Calculated properties

B6P (R-3m, #166)
functional: HSE06
unit cell volume (hexagonal axes, Z = 6): 363.7 Å³

Ba3CdN2O (P4/mmm, #123)
functional: PBEsol
cell volume: 156.9 Å³
number of formula units Z: 1

Rh4Ni (Immm, #71)
functional: r2SCAN
unit cell volume: 131.9 Å³
number of atoms in the cell: 10

Zn2SeTe (R3m)
functional: AM05
unit cell volume (hexagonal axes): 304.7 Å³
number of formula units Z: 3

La8Ir24AuAl15 (Cmm2, #35)
functional: r2SCAN
volume of the unit cell: 1693 Å³
number of formula units Z: 2
volume per atom: 17.64 Å³

Mo3S2Se4 (Cm)
functional: r2SCAN+D3(BJ)
volume of the unit cell: 351.8 Å³
number of formula units Z: 2
volume per atom: 19.55 Å³

FePdP (P4/nmm, #129)
functional: PBEsol
unit-cell volume: 74.01 Å³
number of formula units Z: 2

Ba3MoTc2O9 (P4/mmm, #123)
functional: r2SCAN+U
unit cell volume (15 atoms): 199.3 Å³